Computed values

With vdW-DF3-opt1, we obtain for HfRuCoAl intermetallic (space group No. 44) a unit-cell volume (8 atoms) of 112.9 Å³.
Calculations on NbRh intermetallic (space group No. 65) with PET-MAD-S 1.6 (machine-learned potential) yield a cell volume (8 atoms) of 126.5 Å³.
Calculations on Ba6Ag5 (space group Immm) with DFT-r2SCAN yield a cell volume V of 814.0 Å³, a number of atoms in the cell of 22 and a volume per atom of 37.00 Å³.
Calculations on AgCNS (space group No. 58) with r2SCAN+D3(BJ)+SOC yield a unit cell volume (16 atoms) of 308.1 Å³.
Calculations on Ga7Sb5As2 (space group No. 160) with DFT-r2SCAN yield a unit-cell volume (hexagonal axes, 42 atoms) of 1138 Å³ and a volume per atom of 27.09 Å³.
With DFT-PBEsol, we obtain for Co (space group R-3m) a volume of the unit cell (hexagonal axes, 9 atoms) of 93.13 Å³.
Calculations on zirconium titanium palladium silicide (ZrTi2Pd3Si3) (space group No. 156) with SCAN+rVV10 yield a conventional cell volume (9 atoms) of 153.6 Å³.
With PET-OMAD-S (machine-learned potential), we obtain for HfTi2CN2 (space group No. 139) a unit cell volume of 124.2 Å³ and a number of atoms in the cell of 12.
Calculations on SnTiSrBaO6 (space group No. 216) with WC yield a unit cell volume of 524.2 Å³ and a number of formula units Z of 4.
Calculations on TlRbGeOSeS (space group No. 12) with r2SCAN+rVV10 yield a cell volume V of 635.8 Å³ and a number of atoms in the cell of 24.
With DFT-r2SCAN, we obtain for strontium platinum boride (SrPt3B2) (space group No. 191) a unit cell volume (6 atoms) of 86.88 Å³.
Calculations on TiZrCN (space group No. 160) with DFT-r2SCAN yield a conventional cell volume (hexagonal axes) of 134.5 Å³ and a number of formula units Z of 3.
With DFT-PBEsol, we obtain for zircon-type hafnium silicate a unit cell volume of 260.6 Å³ and a number of formula units Z of 4.
With MACE-MPA-0 (machine-learned potential), we obtain for cuprite cuprous oxide a volume of the unit cell of 79.05 Å³ and a number of formula units Z of 2.
Calculations on LaTlP2S6 (space group No. 14) with r2SCAN+rVV10 yield a unit-cell volume (40 atoms) of 962.0 Å³.
With DFT-HSE06, we obtain for Li4Se3S (space group No. 156) a cell volume (8 atoms) of 148.6 Å³.